compound & symmetry & case & functional & remark & result \\
\hline
InAl$_3$As$_4$ & #215 & -1.6% uniaxial deformation along [001] & GGA-PBEsol & - & lowest optical phonon at the zone centre (negative if imaginary) 65.23 cm⁻¹; mean lattice thermal conductivity at 300 K 22.71 W/(m K); lattice thermal conductivity across the c axis at 300 K 23.10 W/(m K); lattice thermal conductivity along the c axis at 300 K 21.95 W/(m K); mean lattice thermal conductivity at 300 K with a single isotope of each element 22.75 W/(m K) \\
WPt$_5$ & #189 & - & EAM (force field) & - & lowest optical phonon at the zone centre (negative if imaginary) 51.71 cm⁻¹ \\
TiV$_2$Ga$_4$ & #139 & - & SevenNet-l3i5 (machine-learned potential) & - & lowest optical phonon at the zone centre (negative if imaginary) 108.8 cm⁻¹ \\
ReSn2S2Se4 & P3m1 & - & rVV10 & - & lowest optical phonon at the zone centre (negative if imaginary) 17.36 cm⁻¹ \\
Mg$_2$AsP$_7$ & #1 & - & r²SCAN & - & lowest optical phonon at the zone centre (negative if imaginary) 114.9 cm⁻¹ \\
NaInSe$_2$ & #164 & -3% biaxial strain in (0001), no Poisson relaxation & r²SCAN & - & lowest optical phonon at the zone centre (negative if imaginary) 114.5 cm⁻¹; mean electronic relative permittivity 6.513; long-wavelength refractive index (mean over directions) 2.552 \\
Ti$_2$Co$_2$Ag & #71 & - & EAM (force field) & doubtful: it relaxed to a cell whose proportions differ from the given one's by over 8% & lowest optical phonon at the zone centre (negative if imaginary) -82.07 cm⁻¹ \\
Cu$_2$AgZn & #6 & - & GGA-PBEsol & - & lowest optical phonon at the zone centre (negative if imaginary) 94.41 cm⁻¹; electron-phonon coupling constant λ 0.215; electrons' mean free path at 300 K 24.07 nm \\